According to r²SCAN, Sr3MgIn [Cmcm] has a field gradient Vzz (Mg) of -0.20 ×10²¹ V/m², a field gradient's asymmetry (Mg) of 0.03, a quadrupole coupling size (Mg) of 0.978 MHz, a highest NQR line (Mg) of 0.293 MHz, a field gradient Vzz (In) of 2.31 ×10²¹ V/m² and a field gradient's asymmetry (In) of 0.19.